r²SCAN+U predicts that GdMn3V4O12 (R-3, #148) has a formation energy of -2.55 eV per atom.

r²SCAN+rVV10 predicts that C7H7N3O3 (Pmn21) has an electrons per atom (filled shells, C 2p) of 2.6, a band centre from the valence band top (filled shells, C 2p) of -5.36 eV, an electrons per atom (filled shells, H 1s) of 0.6, a band centre from the valence band top (filled shells, H 1s) of -5.99 eV, an electrons per atom (filled shells, O 2p) of 4.5 and a band centre from the valence band top (filled shells, O 2p) of -2.86 eV.

r²SCAN+rVV10 gives K3Pu3SbSe8 (R-3m, #166) a states at Fermi level with spin-orbit coupling of 0.73 per eV per atom.

DFT (PBEsol) predicts that ordered Mg0.6Zn0.4O (C2/m, #12) (-0.75% biaxial strain parallel to (010)) has a volume of 9.4 Å³ per atom.